First-principles data

Pt<sub>2</sub>PdYGe<sub>2</sub> in P-3m1 by r2SCAN meta-GGA → modulus of rigidity (G) 44.2 GPa, Young's modulus (Y) 120 GPa, Poisson's ratio (μ) 0.36, D<sub>calc</sub> 11.4 g/cm³, bulk modulus of elasticity 133 GPa, universal anisotropic index 2.1
amorphous O-Si (33.3 at.% Si, balance O), rhodium on the silicon site (Rh<sub>Si</sub>), mean over sites by HSE06 hybrid DFT (remark: this method failed its lab check; a learned potential made the glass; HSE06 spreads holes too much in silica) → transition level ε(+1/0) measured from the VBM 1.44 eV, transition level ε(+1/0) measured down from the CBM 6.06 eV, transition level ε(0/-1) measured from the VBM 3.52 eV, transition level ε(0/-1) measured down from the CBM 3.97 eV, transition level ε(-1/-2) measured from the VBM 5.88 eV, transition level ε(-1/-2) measured down from the CBM 1.61 eV
KCa4(BO3)3 in Ama2, Be on B's site, site 4b at 0.25 0.33 0.82 by r2SCAN with HSE06 band edges → zero-phonon transition energy for electron capture by the q = 0 defect 5.54 eV, Franck–Condon shift for electron capture at charge 0 1.92 eV, mean phonon energy ħω for electron capture at q = 0 57 meV, lower bound on the Huang–Rhys factor S for electron capture in charge state 0 33.6, classical energy barrier to non-radiative electron capture by the defect in charge state 0 1.70 eV, luminescence band maximum for radiative capture of an electron by the defect with charge 0 3.62 eV
Mg2Pd2Sn in Immm by HSE06 hybrid DFT → calculated E<sub>g</sub> 0.0 eV
Pd<sub>5</sub>Mn<sub>2</sub>Si in Pbam by r2SCAN meta-GGA → Mn 3d partial density of states at the Fermi level per eV per Mn atom 0.081, Pd 4d partial density of states at the Fermi level per eV per Pd atom 0.12, Si 3p partial density of states at the Fermi level per eV per Si atom 0.33
MgCdZn2Te4 in I-4m2 by r2SCAN meta-GGA → D<sub>calc</sub> 6.320 g/cm³, ⟨d<sub>NN</sub>⟩ 2.852 Å, unit-cell parameter a 5.907 Å, cell parameter along the c axis 11.71 Å, mean distance d<sub>avg</sub> of the 6 nearest atoms from the Te site 2.947 Å
RuTl<sub>3</sub>Na<sub>3</sub>O<sub>8</sub> in C2/m by r2SCAN meta-GGA → calculated E<sub>g</sub> 0.0 eV
AuPt<sub>3</sub>Si<sub>6</sub> in R-3m by r2SCAN meta-GGA → ΔH<sub>f</sub> -0.4 eV per atom
SrGa2O4 in P21/c, (010) surface, ending in O over 2 O, from the bulk band edges by r2SCAN meta-GGA → surface ionization potential 7.0 eV
MoSeS in P-3m1, n-type carriers by r2SCAN+SOC (remark: The undoped crystal's own electrons and holes change the coefficient by 10 μV/K or more up to 10¹⁹ per cm³ at 900 K, and the second set's often at heavier doping and lower temperature too. Those values hang on the gap, and on giving electrons and holes the same relaxation time. r2SCAN usually makes a gap too narrow. HSE06 gives these bands a gap of 1.26 eV) → peak relaxation-time-normalized power factor at 300 K with S at least 100 μV K⁻¹ in absolute value 24 ×10¹⁰ W/(m K² s)
Sb<sub>2</sub>TeS<sub>2</sub> in R3m by r2SCAN and r2SCAN+rVV10 (remark: signs depend on the cell's orientation) → electro-optical coefficient r51 -19.0 pm/V, electro-optical coefficient r22 -9.90 pm/V, electro-optical coefficient r33 -9.85 pm/V, electro-optical coefficient r13 -1.27 pm/V
CrTlF6 in R-3, on the lattice of MoTlF6 by DFT (PBEsol) → calculated E<sub>g</sub> 0.0 eV
I-42m Cu2ZnGeS4(001) on C2/c BiVO4(010) by r2SCAN+rVV10 → separation work 0.796 J/m2, shortest interatomic distance across the interface 2.07 Å, interface dipole -0.497 eV
RbK2Cu3Sb2 in R-3m by r2SCAN+rVV10 → K NQCC (absolute value) 2.52 MHz, highest zero-field quadrupole resonance frequency of the K nuclei 1.26 MHz, electric field gradient V<sub>zz</sub> at Cu -7.78 ×10²¹ V/m², Cu quadrupolar asymmetry parameter η<sub>Q</sub> 0.15, Cu NQCC (absolute value) 41.4 MHz, highest zero-field quadrupole resonance frequency of the Cu nuclei 20.8 MHz
Ag<sub>3</sub>Mg<sub>2</sub>Sc<sub>3</sub> in Immm by r2SCAN meta-GGA → Mg–Ag nearest-neighbor distance 2.82 Å, Sc–Ag nearest-neighbor distance 2.92 Å
CdHg<sub>2</sub>S<sub>3</sub> in Cc, positive charge carriers (holes) by r2SCAN+SOC (remark: The undoped crystal's own electrons and holes change the coefficient by 10 μV/K or more up to 10¹⁹ per cm³ at 600 K and up to 10¹⁹ at 900 K, and the second set's often at heavier doping and lower temperature too. Those values, of which some even have their sign reversed, hang on the gap, and on giving electrons and holes the same relaxation time. r2SCAN usually makes a gap too narrow. HSE06 gives these bands a gap of 0.94 eV) → Seebeck coefficient α for a doping density of 1e+18/cm³ at 900 K -111 μV/K, Seebeck coefficient α for a doping density of 1e+19/cm³ at 900 K 186 μV/K, Seebeck coefficient α for a doping density of 1e+20/cm³ at 900 K 317 μV/K, Seebeck coefficient α for a doping density of 1e+21/cm³ at 900 K 140 μV/K
Mn<sub>5</sub>V<sub>4</sub>Zr in P4/mmm by r2SCAN meta-GGA → D<sub>calc</sub> 6.54 g/cm³
ZnNaRbS<sub>2</sub> in C2/c, on the lattice of CsNaZnS2 by DSH → calculated minimum vertical band gap 4.318 eV
Fm-3m Ni(111) on C2/m CuAl(001) by r2SCAN+rVV10 → separation work 3.62 J/m2, shortest interatomic distance across the interface 2.33 Å, contact potential difference Φ(Ni) − Φ(CuAl) 1.10 eV
Ba2NdMoO6 in C2/m by r2SCAN+U → electron effective mass along b 0.70 m0, electron effective mass along a 0.71 m0
alpha-SrSiO3 in C2/c by r2SCAN meta-GGA → gravimetric heat capacity (T = 300 K) 0.541 J/(g K)
RuSc in Imma by r2SCAN meta-GGA → Sc 3d partial density of states at the Fermi level per eV per Sc atom 0.30, Ru 4d partial density of states at the Fermi level per eV per Ru atom 0.60
RhK<sub>2</sub>Te<sub>3</sub>O<sub>12</sub> in R-3m by r2SCAN meta-GGA → average partial charge on potassium by Bader partitioning 0.92 e, average partial charge on rhodium by Bader partitioning 1.76 e, average partial charge on tellurium by Bader partitioning 3.46 e, average partial charge on oxygen by Bader partitioning -1.16 e
Mo<sub>2</sub>Cs<sub>3</sub>Br<sub>9</sub> in P6<sub>3</sub>/mmc by r2SCAN+U+rVV10 → electron band mass 2.80 m0
PtSi(001) contact to Si(001) with tin substituted for silicon at the interface, 0.84×10¹⁴ per cm² by r2SCAN meta-GGA (remark: an idealized interface; this method failed its lab check) → segregation energy relative to bulk silicon -0.84 eV, interfacial segregation energy relative to bulk PtSi -1.04 eV, partitioning energy (bulk PtSi minus bulk Si) 0.20 eV
Ga<sub>4</sub>AuCu in P4/mmm by r2SCAN meta-GGA → average partial charge on copper by Bader partitioning -0.52 e, average partial charge on gold by Bader partitioning -1.08 e, average partial charge on gallium by Bader partitioning 0.40 e
CsS2 in I-42d by r2SCAN+rVV10 → V/N 35 A^3/atom
Mn<sub>5</sub>V<sub>4</sub>Ta in P4/mmm by r2SCAN+SOC → magnetic anisotropy energy density 1.88 MJ/m³, anisotropy energy E<sub>ani</sub> 0.18 meV per magnetic atom
SrAuSe<sub>2</sub>O<sub>6</sub> in C2/c by r2SCAN meta-GGA → second-order elastic constant C<sub>44</sub> 25.2 GPa, second-order elastic constant C<sub>55</sub> 16.0 GPa, second-order elastic constant C<sub>66</sub> 8.8 GPa, second-order elastic constant C<sub>15</sub> 0.2 GPa, second-order elastic constant C<sub>25</sub> 8.6 GPa, second-order elastic constant C<sub>35</sub> 7.9 GPa
ordered Ga<sub>0.5</sub>Al<sub>0.5</sub>N in P3m1, nitrogen on the aluminum site (N<sub>Al</sub>) by r2SCAN with HSE06 band edges → number of unpaired electrons in the +2 charge state 0.00, number of unpaired electrons in the +1 charge state 1, number of unpaired electrons in the 0 charge state 0.00, number of unpaired electrons in the -1 charge state 1, number of unpaired electrons in the -2 charge state 0.00, number of unpaired electrons in the -3 charge state 1
cristobalite-type BPO<sub>4</sub> by r2SCAN meta-GGA → energy above hull (E<sub>hull</sub>) 0.0 meV/atom, E<sub>coh</sub> per atom 5.97 eV per atom, D<sub>calc</sub> 2.79 g/cm³ [experimental value: density = 2.81 g/cm³]
HgAu<sub>2</sub>GeS<sub>2</sub>Se<sub>2</sub> in C2 by r2SCAN meta-GGA → softest optical mode frequency at q = 0 (negative if unstable) 34.05 cm^-1